DFT results

Compound  Space group  Method  Bulk resistivity times mean free path along the axis where the product is largest [×10⁻¹⁶ Ω m²]
Hf4NbN5  I4/m  r2SCAN meta-GGA  19.3
ScHf3Fe4  R-3m  r2SCAN meta-GGA  16.3
Ba2PdGa3Al4  P-4m2  r2SCAN meta-GGA  34.3
SrCa2Zn4  Immm  r2SCAN meta-GGA  15.0
Ba2TaOS3  Immm  r2SCAN meta-GGA  757
Ba6AsSe2Cl3  C2/m  r2SCAN+rVV10  30.5
Sc3Pd2Al9  Immm  r2SCAN meta-GGA  34.8
CaLa2Zn8  Immm  r2SCAN meta-GGA  28.6